Calculated properties

According to HSE06 + spin-orbit coupling, holes in Ba3CaGe2O6 (P-3m1) has a Seebeck coefficient at 300 K (doping 1e+18 per cm³) of 494 μV/K, a Seebeck coefficient at 300 K (doping 1e+19 per cm³) of 298 μV/K, a Seebeck coefficient at 300 K (doping 1e+20 per cm³) of 126 μV/K and a Seebeck coefficient at 300 K (doping 1e+21 per cm³) of 34 μV/K. According to HSE06 + spin-orbit coupling, electron carriers in Ca3AsN (Pm-3m) has a Seebeck coefficient at 300 K (doping 1e+18 per cm³) of -432 μV/K, a Seebeck coefficient at 300 K (doping 1e+19 per cm³) of -239 μV/K, a Seebeck coefficient at 300 K (doping 1e+20 per cm³) of -82 μV/K and a Seebeck coefficient at 300 K (doping 1e+21 per cm³) of -17 μV/K. At the HSE06 + spin-orbit coupling level, electron carriers in Y2Se3 (C2/m) shows a Seebeck coefficient at 300 K (doping 1e+18 per cm³) of -473 μV/K, a Seebeck coefficient at 300 K (doping 1e+19 per cm³) of -283 μV/K, a Seebeck coefficient at 300 K (doping 1e+20 per cm³) of -123 μV/K and a Seebeck coefficient at 300 K (doping 1e+21 per cm³) of -25 μV/K. At the r2SCAN + spin-orbit coupling level, holes in MgSnO3 (I4/mcm) shows a Seebeck coefficient at 300 K (doping 1e+18 per cm³) of 816 μV/K, a Seebeck coefficient at 300 K (doping 1e+19 per cm³) of 618 μV/K, a Seebeck coefficient at 300 K (doping 1e+20 per cm³) of 419 μV/K and a Seebeck coefficient at 300 K (doping 1e+21 per cm³) of 221 μV/K. At the r2SCAN + spin-orbit coupling level, electron carriers in Cu2InAlSe4 (I-4) (remark: The undoped crystal's own electrons and holes change the coefficient by 10 μV/K or more up to 10¹⁸ per cm³ at 900 K, and the second set's often at heavier doping and lower temperature too. Those values hang on the gap, and on giving electrons and holes the same relaxation time. r2SCAN usually makes a gap too narrow. HSE06 gives these bands a gap of 1.42 eV) shows a Seebeck coefficient at 300 K (doping 1e+18 per cm³) of -213 μV/K, a Seebeck coefficient at 300 K (doping 1e+19 per cm³) of -74 μV/K and a Seebeck coefficient at 300 K (doping 1e+20 per cm³) of -23 μV/K. According to r2SCAN + spin-orbit coupling, holes in Ba4B2ON4 (Cmce) has a Seebeck coefficient at 300 K (doping 1e+18 per cm³) of 661 μV/K, a Seebeck coefficient at 300 K (doping 1e+19 per cm³) of 462 μV/K, a Seebeck coefficient at 300 K (doping 1e+20 per cm³) of 264 μV/K and a Seebeck coefficient at 300 K (doping 1e+21 per cm³) of 75 μV/K. At the r2SCAN + spin-orbit coupling level, holes in alpha-AuSe (remark: The undoped crystal's own electrons and holes change the coefficient by 10 μV/K or more up to 10²¹ per cm³ at 300 K, up to 10²¹ at 600 K and up to 10²¹ at 900 K, and the second set's often at heavier doping and lower temperature too. Those values, of which some even have their sign reversed, hang on the overlap, and on giving electrons and holes the same relaxation time. r2SCAN can close a real gap. HSE06 gives these bands no gap) shows a Seebeck coefficient at 300 K (doping 1e+20 per cm³) of -4 μV/K and a Seebeck coefficient at 300 K (doping 1e+21 per cm³) of 1 μV/K. At the r2SCAN + spin-orbit coupling level, electrons in La6ZnGe2S14 (P3) shows a Seebeck coefficient at 300 K (doping 1e+18 per cm³) of -554 μV/K, a Seebeck coefficient at 300 K (doping 1e+19 per cm³) of -358 μV/K, a Seebeck coefficient at 300 K (doping 1e+20 per cm³) of -174 μV/K and a Seebeck coefficient at 300 K (doping 1e+21 per cm³) of -53 μV/K. At the r2SCAN + spin-orbit coupling level, electron carriers in KNbS2 (P6_3/mmc) (remark: The undoped crystal's own electrons and holes change the coefficient by 10 μV/K or more up to 10¹⁸ per cm³ at 900 K, and the second set's often at heavier doping and lower temperature too. Those values hang on the gap, and on giving electrons and holes the same relaxation time. r2SCAN usually makes a gap too narrow. HSE06 gives these bands a gap of 1.29 eV) shows a Seebeck coefficient at 300 K (doping 1e+18 per cm³) of -681 μV/K, a Seebeck coefficient at 300 K (doping 1e+19 per cm³) of -483 μV/K and a Seebeck coefficient at 300 K (doping 1e+20 per cm³) of -288 μV/K. According to HSE06 + spin-orbit coupling, electron carriers in Y2ScAlO6 (P2_1/c) has a Seebeck coefficient at 300 K (doping 1e+18 per cm³) of -532 μV/K, a Seebeck coefficient at 300 K (doping 1e+19 per cm³) of -336 μV/K, a Seebeck coefficient at 300 K (doping 1e+20 per cm³) of -155 μV/K and a Seebeck coefficient at 300 K (doping 1e+21 per cm³) of -41 μV/K. According to HSE06 + spin-orbit coupling, electron carriers in orthorhombic LiInS2 has a Seebeck coefficient at 300 K (doping 1e+18 per cm³) of -352 μV/K, a Seebeck coefficient at 300 K (doping 1e+19 per cm³) of -167 μV/K and a Seebeck coefficient at 300 K (doping 1e+20 per cm³) of -48 μV/K. At the HSE06 + spin-orbit coupling level, electron carriers in BaMgSiO4 (P6_3) shows a Seebeck coefficient at 300 K (doping 1e+18 per cm³) of -391 μV/K, a Seebeck coefficient at 300 K (doping 1e+19 per cm³) of -204 μV/K and a Seebeck coefficient at 300 K (doping 1e+20 per cm³) of -70 μV/K. At the r2SCAN + spin-orbit coupling level, holes in Tl3TaS4 (I-43m) shows a Seebeck coefficient at 300 K (doping 1e+18 per cm³) of 678 μV/K, a Seebeck coefficient at 300 K (doping 1e+19 per cm³) of 479 μV/K, a Seebeck coefficient at 300 K (doping 1e+20 per cm³) of 284 μV/K and a Seebeck coefficient at 300 K (doping 1e+21 per cm³) of 107 μV/K. According to r2SCAN + spin-orbit coupling, electron carriers in BaCuP (P6_3/mmc) (remark: The undoped crystal's own electrons and holes change the coefficient by 10 μV/K or more up to 10²⁰ per cm³ at 300 K, up to 10²¹ at 600 K and up to 10²¹ at 900 K, and the second set's often at heavier doping and lower temperature too. Those values, of which some even have their sign reversed, hang on the overlap, and on giving electrons and holes the same relaxation time. r2SCAN can close a real gap. HSE06 gives these bands no gap) has a Seebeck coefficient at 300 K (doping 1e+18 per cm³) of -1 μV/K, a Seebeck coefficient at 300 K (doping 1e+19 per cm³) of -1 μV/K, a Seebeck coefficient at 300 K (doping 1e+20 per cm³) of -3 μV/K and a Seebeck coefficient at 300 K (doping 1e+21 per cm³) of -19 μV/K. At the HSE06 + spin-orbit coupling level, holes in WMo2Te6 (P3m1) shows a Seebeck coefficient at 300 K (doping 1e+18 per cm³) of 390 μV/K, a Seebeck coefficient at 300 K (doping 1e+19 per cm³) of 193 μV/K, a Seebeck coefficient at 300 K (doping 1e+20 per cm³) of 37 μV/K and a Seebeck coefficient at 300 K (doping 1e+21 per cm³) of 41 μV/K. According to HSE06 + spin-orbit coupling, holes in Ba3Bi2Te2S4 (R-3m) has a Seebeck coefficient at 300 K (doping 1e+18 per cm³) of 354 μV/K, a Seebeck coefficient at 300 K (doping 1e+19 per cm³) of 163 μV/K and a Seebeck coefficient at 300 K (doping 1e+20 per cm³) of 40 μV/K. At the HSE06 + spin-orbit coupling level, electron carriers in beta-ZnC2O4 shows a Seebeck coefficient at 300 K (doping 1e+18 per cm³) of -743 μV/K, a Seebeck coefficient at 300 K (doping 1e+19 per cm³) of -544 μV/K, a Seebeck coefficient at 300 K (doping 1e+20 per cm³) of -348 μV/K and a Seebeck coefficient at 300 K (doping 1e+21 per cm³) of -161 μV/K. According to HSE06 + spin-orbit coupling, electrons in Ba3Te2Se (P-3m1) has a Seebeck coefficient at 300 K (doping 1e+18 per cm³) of -488 μV/K, a Seebeck coefficient at 300 K (doping 1e+19 per cm³) of -292 μV/K, a Seebeck coefficient at 300 K (doping 1e+20 per cm³) of -118 μV/K and a Seebeck coefficient at 300 K (doping 1e+21 per cm³) of -29 μV/K. According to HSE06 + spin-orbit coupling, electron carriers in Al2CS (P-4m2) has a Seebeck coefficient at 300 K (doping 1e+18 per cm³) of -325 μV/K, a Seebeck coefficient at 300 K (doping 1e+19 per cm³) of -145 μV/K and a Seebeck coefficient at 300 K (doping 1e+20 per cm³) of -39 μV/K. At the HSE06 + spin-orbit coupling level, electron carriers in stannite-type Cu2HgSiTe4 shows a Seebeck coefficient at 300 K (doping 1e+18 per cm³) of -352 μV/K, a Seebeck coefficient at 300 K (doping 1e+19 per cm³) of -168 μV/K and a Seebeck coefficient at 300 K (doping 1e+20 per cm³) of -51 μV/K. According to HSE06 + spin-orbit coupling, electron carriers in half-Heusler ScPdBi has a Seebeck coefficient at 300 K (doping 1e+18 per cm³) of -385 μV/K, a Seebeck coefficient at 300 K (doping 1e+19 per cm³) of -414 μV/K, a Seebeck coefficient at 300 K (doping 1e+20 per cm³) of -219 μV/K and a Seebeck coefficient at 300 K (doping 1e+21 per cm³) of -60 μV/K. At the r2SCAN + spin-orbit coupling level, holes in huntite-type YGa3(BO3)4 (remark: The holes are so heavy that they may hop rather than move in bands, which the calculation assumes) shows a Seebeck coefficient at 300 K (doping 1e+18 per cm³) of 756 μV/K, a Seebeck coefficient at 300 K (doping 1e+19 per cm³) of 557 μV/K, a Seebeck coefficient at 300 K (doping 1e+20 per cm³) of 359 μV/K and a Seebeck coefficient at 300 K (doping 1e+21 per cm³) of 159 μV/K. At the r2SCAN + spin-orbit coupling level, electron carriers in La6Ge3S14 (P3) shows a Seebeck coefficient at 300 K (doping 1e+18 per cm³) of -538 μV/K, a Seebeck coefficient at 300 K (doping 1e+19 per cm³) of -341 μV/K, a Seebeck coefficient at 300 K (doping 1e+20 per cm³) of -158 μV/K and a Seebeck coefficient at 300 K (doping 1e+21 per cm³) of -52 μV/K. At the HSE06 + spin-orbit coupling level, electrons in TlCuHfSe3 (Cmcm) shows a Seebeck coefficient at 300 K (doping 1e+18 per cm³) of -607 μV/K, a Seebeck coefficient at 300 K (doping 1e+19 per cm³) of -412 μV/K, a Seebeck coefficient at 300 K (doping 1e+20 per cm³) of -237 μV/K and a Seebeck coefficient at 300 K (doping 1e+21 per cm³) of -71 μV/K.